Calculated properties

DFT-r2SCAN run on NdYO2(O2) (space group Cm) finished: cell volume = 164.4 Å³, number of atoms in the cell = 12
DFT-r2SCAN run on LuCuTe2 (space group P63mc) finished: conventional cell volume (Z = 2) = 219.1 Å³
DFT-HSE06 run on SrAuBi (space group F-43m) finished: unit cell volume = 362.6 Å³, number of atoms in the cell = 12
PET-MAD-S 1.6 (machine-learned potential) run on Sn5S2SeTe2 (space group R-3m) finished: unit cell volume (hexagonal axes) = 846.6 Å³, number of formula units Z = 3
DFT-r2SCAN run on CaBaSn2O6 (space group P4/mmm) finished: unit cell volume = 135.7 Å³, number of formula units Z = 1
r2SCAN+rVV10 run on BrF3 (space group Cmc21) (remark: doubtful: it relaxed to a cell whose proportions differ from the given one's by over 8%) finished: cell volume = 234.0 Å³, number of formula units Z = 4
r2SCAN+U+rVV10 run on Bi2FeO6 (space group P321) finished: volume of the unit cell (Z = 3) = 345.3 Å³, volume per atom = 12.79 Å³
DFT-PBEsol run on Pb2O3 (space group R-3) finished: unit cell volume (hexagonal axes, Z = 6) = 501.7 Å³, volume per atom = 16.72 Å³
DFT-PBE run on AgCu2Co2 (space group R3m) finished: unit-cell volume (hexagonal axes, Z = 3) = 193.2 Å³
DFT-PBEsol run on high quartz (SiO2) finished: unit-cell volume = 124.5 Å³, number of atoms in the cell = 9
MACE-MPA-0 (machine-learned potential) run on Ba4MoWCr2O12 (space group I4/mmm) (remark: not the ground state) finished: unit cell volume = 550.0 Å³, number of formula units Z = 2
r2SCAN+rVV10 run on Na2CrF4 (space group P21/c) finished: volume of the conventional unit cell = 173.5 Å³, number of atoms in the cell = 14, volume per atom = 12.39 Å³
DFT-r2SCAN run on HgZn(SCN)4 (space group I-4) finished: unit cell volume = 568.7 Å³, number of formula units Z = 2, volume per atom = 20.31 Å³
DFT-r2SCAN run on Sc4GaGeN (space group Cmcm) finished: cell volume V = 517.2 Å³, number of atoms in the cell = 28
Stillinger-Weber (force field) run on Hg4STe2Se (space group Pmm2) finished: unit-cell volume = 239.5 Å³, number of atoms in the cell = 8, volume per atom = 29.94 Å³
DFT-PBEsol run on CaInN (space group P4/nmm) finished: unit-cell volume = 107.1 Å³, number of atoms in the cell = 6, volume per atom = 17.84 Å³
PET-OMat-S (machine-learned potential) run on MnTi2HfO6 (space group R3) finished: volume of the unit cell (hexagonal axes) = 344.6 Å³, number of formula units Z = 3, volume per atom = 11.49 Å³
BLYP run on monazite CePO4 finished: conventional cell volume (Z = 4) = 320.6 Å³
DFT (LDA) run on In2GaAlO6 (space group P-6m2) finished: unit cell volume = 109.7 Å³, number of formula units Z = 1
DFT (LDA) run on Heusler HfPd2Al finished: unit cell volume (Z = 4) = 250.3 Å³
DFT-PBEsol run on RbTlBa2Br6 (space group R3) finished: unit cell volume (hexagonal axes) = 1267 Å³, number of formula units Z = 3, volume per atom = 42.24 Å³
DFT-PBEsol run on SnGeSi22 (space group P1) finished: conventional cell volume = 497.1 Å³, number of atoms in the cell = 24
DFT-r2SCAN run on Nb6W5Pd (space group P4/mmm) finished: cell volume V (Z = 1) = 201.7 Å³
DFT-PBE run on CaSrZr2O6 (space group P4/mmm) finished: volume of the unit cell = 143.6 Å³, number of formula units Z = 1, volume per atom = 14.36 Å³
PET-OMAD-S (machine-learned potential) run on Al4P3As (space group R-3m) finished: conventional cell volume (hexagonal axes) = 393.8 Å³, number of formula units Z = 3, volume per atom = 16.41 Å³
r2SCAN+U+rVV10 run on CsCeCo2Br8 (space group R-3) finished: cell volume V (hexagonal axes) = 1185 Å³, number of formula units Z = 3
DFT-r2SCAN run on ZrAuZn4 (space group P6/mmm) finished: cell volume (6 atoms) = 95.88 Å³, volume per atom = 15.98 Å³
PET-MAD-S 1.6 (machine-learned potential) run on L12 TiIr3 (space group Pm-3m) finished: unit-cell volume = 57.27 Å³, number of formula units Z = 1
DFT-HSE06 run on GaAlNP (space group Pmn21) finished: unit cell volume (8 atoms) = 121.5 Å³, volume per atom = 15.19 Å³
r2SCAN+rVV10 run on BaIrB (space group P4/nmm) finished: cell volume V = 148.7 Å³, number of formula units Z = 2, volume per atom = 24.79 Å³
DFT-r2SCAN run on Ag2SnCdCl6 (space group R3) finished: cell volume (hexagonal axes, Z = 3) = 769.4 Å³, volume per atom = 25.65 Å³
MACE-MPA-0 (machine-learned potential) run on KZnHgGaSe4 (space group I-4) finished: unit cell volume = 476.7 Å³, number of atoms in the cell = 16